Calculated properties

Q: What does r2SCAN give for tetragonal HfTaFe (I4mm, #107)?
A: The real dielectric function ε1(633 nm) is 0.51 and the imaginary part of the relative permittivity at 633 nm is 29.

Q: What does r2SCAN give for a (10-10)-oriented surface of hexagonal LuGa₃ (P6₃/mmc, #194)?
A: The γ_surf is 1.07 J m-2.

Q: What does r2SCAN give for a (111)-oriented surface of rock salt ZrN (half a plane of Zr termination above N)?
A: The vertical relaxation of surface zirconium (negative towards the centre of the slab) is -0.25 angstrom.

Q: What does r2SCAN give for tetragonal ordered ZrIn₀.₇₅Al₀.₂₅ (P4/mmm, #123)?
A: The reflectivity (450 nm) is 46 %, the reflectivity (550 nm) is 46 %, the reflectivity (633 nm) is 49 % and the reflectivity (650 nm) is 49 %.

Task: estimate the r2SCAN result for tetragonal MgTiPt₁₄ (P4/mmm, #123).
Answer: titanium 3d density of states at the Fermi energy per eV per titanium atom 0.51 and platinum 5d density of states at the Fermi energy per eV per platinum atom 1.07

Task: estimate the r2SCAN+rVV10 result for monoclinic NiCu₂GeAs₃ (Pc, #7) (nonmagnetic calculation).
Answer: calculated energy band gap 0.00 eV

Task: estimate the HSE06+SOC result for Sr3Si2P4 (C2/c).
Answer: S (undoped, highest-σ direction, 900 K) -820 uV/K, intrinsic S at T = 900 K along the principal axis with the second-largest σ -413 uV/K and thermopower S at 900 K (undoped, direction of third-highest electrical conductivity) -232 uV/K

Task: estimate the r2SCAN, from the Fermi surface result for Ti3MoC4 (R-3m).
Answer: directionally averaged Drude plasma energy 4.00 eV

Q: What does r2SCAN+D3(BJ) give for Zr2SnPtSe8 (P3m1)?
A: The calculated min. direct gap is 1.060 eV.

Q: What does r2SCAN give for Cu3Au (P63/mmc)?
A: The Cu–Cu nearest-neighbor distance is 2.55 angstrom and the shortest Cu–Au bond length is 2.64 angstrom.

Task: estimate the r2SCAN result for monoclinic PrNb₃O₉ (P2₁/c, #14).
Answer: bulk modulus B 131 GPa

Task: estimate the r2SCAN shifted to the HSE06 gap result for trigonal RbTb(SeO₄)₂ (P-3, #147).
Answer: n(0) 1.62, electronic dielectric constant 2.62, index of refraction at 589 nm 1.64, Δn(λ → ∞) 0.027, optical anisotropy Δn (589 nm) 0.028 and Abbe number 55

Q: What does r2SCAN give for delta-NiIn (Pm-3m, #221)?
A: The net magnetization is 0.00 μB per atom.

Q: What does r2SCAN+SOC give for CoTaTe2 (P21/c)?
A: The MAE/V is 0.61 MJ/m³ and the magnetic anisotropy ΔE is 0.35 meV per magnetic atom.

Task: estimate the r2SCAN result for HfCo2Si2 (I4/mmm).
Answer: Drude plasma energy ħΩ_p 4.50 eV, rms Fermi velocity ⟨v_F²⟩^(1/2) 5.05 ×10⁵ m/s, ρλ 12.8 ×10⁻¹⁶ Ω m², minimum unscreened plasma frequency 3.78 eV, ωp,max 5.68 eV and resistivity × MFP along the best axis 8.50 ×10⁻¹⁶ Ω m²

Task: estimate the r2SCAN+SOC result for n-type carriers in orthorhombic ordered Mg₀.₇₅Cd₀.₂₅O (Pmmm, #47).
Answer: Seebeck coefficient at 900 K and a carrier concentration of 1e+18 cm⁻³ -490 uV/K, Seebeck coefficient at 900 K and a carrier concentration of 1e+19 cm⁻³ -295 uV/K and Seebeck coefficient at 900 K and a carrier concentration of 1e+20 cm⁻³ -123 uV/K

Task: estimate the PBEsol+SOC result for rhombohedral ordered Ge₀.₄Si₀.₆ (R-3m, #166).
Answer: calculated min. direct gap 0.921 eV

Task: estimate the r2SCAN+rVV10 result for monoclinic RbLa₂Br₆ (C2/m, #12).
Answer: spacing between the uppermost valence band and the next one of like spin 2.42 eV

Q: What does optB88-vdW give for Ti3SnN2 (P63/mmc) (remark: doubtful: it includes the strain energy of another functional's geometry)?
A: The formation energy from the elements is -1.41 eV per atom.

Q: What does r2SCAN+rVV10 give for ZrAl₃(001) [I4/mmm] on top of CuAlO₂(01-12) [R-3m]?
A: The minimum interfacial distance is 1.84 angstrom and the dipole-induced potential shift at the interface is 0.31 eV.

Task: estimate the PBEsol result for a (11-20)-oriented surface of rhombohedral Co₄ZnGa₃ (R-3m, #166) (slab thickness = 6.0 Å).
Answer: average nearest-neighbor distance 2.413 angstrom, slab thickness between the outermost nuclei 4.303 angstrom and minimum nearest-neighbour distance 2.368 angstrom

Q: What does PET-OMat-S+D3(BJ) (machine-learned potential) give for monoclinic ordered In₀.₈Al₀.₂N (Cm, #8) (biaxial ε∥ = -1.5%, (001) plane)?
A: The energy relative to the unstrained structure is 4.214 meV per atom and the avg. in-plane stress (+ = tension) is -3.133 GPa.

Task: estimate the r2SCAN+rVV10 result for orthorhombic CsRb₂InBi₂ (Ibam, #72).
Answer: 5p orbital population per Cs atom (occupied states) 6.0, band center ε_5p − E_VBM of occupied Cs states -9.92 eV, 4p orbital population per Rb atom (occupied states) 6.0, band center ε_4p − E_VBM of occupied Rb states -12.21 eV, 5s orbital population per In atom (occupied states) 1.2 and band center ε_5s − E_VBM of occupied In states -4.92 eV

Q: What does r2SCAN+rVV10 with HSE06 band edges give for P4/nmm BaHI(001) on Pn-3m SiC2N4(100)?
A: The band offset VBM(BaHI) − VBM(SiC₂N₄) is 3.99 eV and the band offset CBM(BaHI) − CBM(SiC₂N₄) is 1.92 eV.